Formula	Symmetry	Functional	Remark	Total spin moment [μB/formula unit]
SrRhAs	P213, #198	DFT-r2SCAN	-	0.00
GeF3	P21, #4	PBE0	-	0.00
Zr4Pt7Zn5	P-43m, #215	r2SCAN+rVV10	-	0.00
Fe3Ga3N4Cl4	Imm2, #44	DFT-PBEsol	another spin order may be lower	11.49
MgHgCd2S4	I-42m	DFT-r2SCAN	-	0.00
V3Al	Pm-3n, #223	DFT-HSE06	other calculations of this phase find no net moment	2.12
Ti3Pt	Pm-3n, #223	DFT-r2SCAN	the magnetic order is undecided	0.5
Mn2AsP	R3m, #160	DFT-r2SCAN	the magnetic order is undecided	0.00